DFT results

hexagonal RbLiFe₂O₄ (space group P6₃22, no. 182); r2SCAN meta-GGA; unit cell volume 250.1 Å³; number of formula units Z 2; volume per atom 15.63 Å³